Simulation summary

Within r²SCAN, La$_6$PdGa$_2$ (P-62m) is found to have a colour CIELAB (L*) of 82, a colour CIELAB (a*) of 0.00, a colour CIELAB (b*) of 4 and a colour CIELAB (C*) of 4.